r2SCAN run on hexagonal Al5Si (P-62m) finished: average partial charge on aluminum by Bader partitioning = 0.30 e, average partial charge on silicon by Bader partitioning = -1.51 e
r²SCAN+rVV10 run on orthorhombic CuAsO3 (Pmma) finished: average partial charge on copper by Bader partitioning = 1.17 e, average partial charge on arsenic by Bader partitioning = 2.37 e, average partial charge on oxygen by Bader partitioning = -1.18 e
r2SCAN run on monoclinic NaBS4O14 (P21/c) finished: average partial charge on sodium by Bader partitioning = 0.93 e, average partial charge on boron by Bader partitioning = 2.45 e, average partial charge on sulfur by Bader partitioning = 3.97 e, average partial charge on oxygen by Bader partitioning = -1.38 e
r2SCAN run on tetragonal Pu2Pt2Sn (P4/mbm) finished: average partial charge on plutonium by Bader partitioning = 1.42 e, average partial charge on platinum by Bader partitioning = -1.32 e, average partial charge on tin by Bader partitioning = -0.21 e
r²SCAN+rVV10 run on monoclinic Yb(H2PO2)3 (C2/m) finished: average partial charge on ytterbium by Bader partitioning = 2.30 e, average partial charge on hydrogen by Bader partitioning = -0.56 e, average partial charge on phosphorus by Bader partitioning = 3.44 e, average partial charge on oxygen by Bader partitioning = -1.54 e
r2SCAN run on monoclinic Sr4Nb2O9 (C2/c) finished: average partial charge on strontium by Bader partitioning = 1.62 e, average partial charge on niobium by Bader partitioning = 2.81 e, average partial charge on oxygen by Bader partitioning = -1.34 e
r2SCAN run on hexagonal Hf9Mo4Co (P63/mmc) finished: average partial charge on hafnium by Bader partitioning = 0.84 e, average partial charge on molybdenum by Bader partitioning = -1.30 e, average partial charge on cobalt by Bader partitioning = -2.39 e
r²SCAN+U run on monoclinic Ag3Ni(PO4)2 (C2/m) finished: average partial charge on silver by Bader partitioning = 0.85 e, average partial charge on nickel by Bader partitioning = 1.46 e, average partial charge on phosphorus by Bader partitioning = 3.85 e, average partial charge on oxygen by Bader partitioning = -1.46 e
r2SCAN run on orthorhombic Sc6Ni5 (Immm) finished: average partial charge on scandium by Bader partitioning = 1.42 e, average partial charge on nickel by Bader partitioning = -1.71 e
r²SCAN+rVV10 run on trigonal PtCr2Te6 (P-31m) finished: average partial charge on platinum by Bader partitioning = -0.40 e, average partial charge on chromium by Bader partitioning = 0.93 e, average partial charge on tellurium by Bader partitioning = -0.24 e
r2SCAN run on Bi3BS6 (Cmc21) finished: average partial charge on bismuth by Bader partitioning = 1.42 e, average partial charge on boron by Bader partitioning = 1.58 e, average partial charge on sulfur by Bader partitioning = -0.97 e
r2SCAN run on ScRh3Si2 (Imma) finished: average partial charge on scandium by Bader partitioning = 1.70 e, average partial charge on rhodium by Bader partitioning = -1.00 e, average partial charge on silicon by Bader partitioning = 0.65 e
r2SCAN run on tetragonal VNiAl2 (P4/mmm) finished: average partial charge on vanadium by Bader partitioning = 0.18 e, average partial charge on nickel by Bader partitioning = -1.62 e, average partial charge on aluminum by Bader partitioning = 0.72 e
r²SCAN+rVV10 run on rhombohedral RbCuCl2 (R-3m) finished: average partial charge on rubidium by Bader partitioning = 0.87 e, average partial charge on copper by Bader partitioning = 0.53 e, average partial charge on chlorine by Bader partitioning = -0.70 e
r²SCAN+U+rVV10 run on tetragonal BaCoBr4 (I41/amd) finished: average partial charge on barium by Bader partitioning = 1.58 e, average partial charge on cobalt by Bader partitioning = 1.11 e, average partial charge on bromine by Bader partitioning = -0.67 e
r2SCAN run on hexagonal BaAlSi (P63/mmc) finished: average partial charge on barium by Bader partitioning = 1.16 e, average partial charge on aluminum by Bader partitioning = 1.15 e, average partial charge on silicon by Bader partitioning = -2.30 e
r²SCAN+rVV10 run on monoclinic LaZrSe3 (C2/m) finished: average partial charge on lanthanum by Bader partitioning = 1.74 e, average partial charge on zirconium by Bader partitioning = 1.83 e, average partial charge on selenium by Bader partitioning = -1.19 e
r2SCAN run on monoclinic ScZr3Zn6 (P21/m) finished: average partial charge on scandium by Bader partitioning = 1.43 e, average partial charge on zirconium by Bader partitioning = 1.12 e, average partial charge on zinc by Bader partitioning = -0.80 e
r²SCAN+U run on rhombohedral SrCrSn(PO4)3 (R-3) finished: average partial charge on strontium by Bader partitioning = 1.73 e, average partial charge on chromium by Bader partitioning = 2.02 e, average partial charge on tin by Bader partitioning = 2.76 e, average partial charge on phosphorus by Bader partitioning = 3.90 e, average partial charge on oxygen by Bader partitioning = -1.52 e
r2SCAN run on monoclinic Ti3IrGa2 (C2/c) finished: average partial charge on titanium by Bader partitioning = 1.21 e, average partial charge on iridium by Bader partitioning = -1.90 e, average partial charge on gallium by Bader partitioning = -0.87 e
r2SCAN run on cubic K2NaCoH6 (Fm-3m) finished: average partial charge on potassium by Bader partitioning = 0.78 e, average partial charge on sodium by Bader partitioning = 0.84 e, average partial charge on cobalt by Bader partitioning = 0.52 e, average partial charge on hydrogen by Bader partitioning = -0.49 e
r²SCAN+rVV10 run on monoclinic Ca4SnSe5 (C2/m) finished: average partial charge on calcium by Bader partitioning = 1.50 e, average partial charge on tin by Bader partitioning = 0.97 e, average partial charge on selenium by Bader partitioning = -1.39 e
r²SCAN+rVV10 run on monoclinic SiCH2Cl3 (P21/c) finished: average partial charge on silicon by Bader partitioning = 2.96 e, average partial charge on carbon by Bader partitioning = -0.77 e, average partial charge on hydrogen by Bader partitioning = 0.06 e, average partial charge on chlorine by Bader partitioning = -0.77 e
r2SCAN run on tetragonal CaFeCoSi2 (I-4m2) finished: average partial charge on calcium by Bader partitioning = 1.38 e, average partial charge on iron by Bader partitioning = -0.27 e, average partial charge on cobalt by Bader partitioning = -0.57 e, average partial charge on silicon by Bader partitioning = -0.27 e